First-principles data

r2SCAN run on LiH3F4 [R3] finished: total spin moment per formula unit = 0.00 μB
r²SCAN+rVV10 run on rucklidgeite (PbBi2Te4) finished: magnetic moment = 0.00 μB per formula unit
r²SCAN+rVV10 run on MgV2N4 [R-3m] finished: magnetic moment per formula unit = 0.00 μB
HSE06 run on Nb4VN5 [C2/m] (remark: not the ground state) finished: net moment per formula unit = 1.75 μB
r2SCAN run on Ag2BeSnTe4 [I-4] finished: total magnetic moment = 0.00 μB per formula unit
r2SCAN run on Pt6SnBi [Cmcm] finished: magnetic moment = 0.00 μB/formula unit
r2SCAN run on Ag4Mn3NiO8 [C2/m] (remark: another spin order may be lower) finished: magnetic moment = 12.99 μB/formula unit
r2SCAN run on K3W2Co4As6 [C2/m] finished: magnetic moment = 0.00 μB/formula unit
r2SCAN run on Sc2WAlC2 [P63/mmc] finished: total magnetic moment = 0.00 μB per formula unit
optB86b-vdW run on alpha-Mg3Bi2 finished: net magnetic moment per f.u. = 0.00 μ_B
r2SCAN run on PuIn [P4/mmm] (remark: other calculations of this phase find no net moment) finished: total spin moment per formula unit = 5.75 μB
PBEsol run on Sc4Ir8GaAl2Sn [P4/mmm] finished: net magnetic moment per f.u. = 0.00 μ_B
LDA run on Ba3Ta2CrO9 [P-3m1] (remark: another spin order may be lower) finished: magnetic moment = 2.00 μB/formula unit
optB86b-vdW run on Ba2PdAl [R3m] finished: total magnetic moment = 0.00 μB per formula unit
r²SCAN+U run on AcCoRuO6 [P312] finished: total spin moment = 2.00 μB/formula unit
LAK run on cementite (Fe3C) finished: magnetic moment per formula unit = 7.54 μB
r²SCANh run on huntite-type NdAl3(BO3)4 (remark: 4f moments left out) finished: magnetic moment = 0.00 μB/formula unit
r2SCAN run on K2Se3 [Cmc21] finished: magnetic moment = 0.00 μB per formula unit
r2SCAN run on KHgAs [P63/mmc] finished: total magnetic moment = 0.00 μB per formula unit
r²SCAN+rVV10 run on CsLiPuS3 [P21/m] finished: total magnetic moment = 4.00 μB per formula unit
r2SCAN run on Mn3AlC [Pm-3m] (remark: other calculations of this phase find no net moment) finished: total spin moment = 6.27 μB/formula unit
r²SCAN+rVV10 run on KNbNiAs2 [I-4m2] (remark: the magnetic order is undecided) finished: net moment per formula unit = 0.00 μB
r2SCAN run on Gd4Ni2Si2Bi [Pnma] finished: net magnetic moment = 29.51 μB/formula unit
r2SCAN run on AlSi4C4N [P3m1] finished: magnetic moment per formula unit = 0.00 μB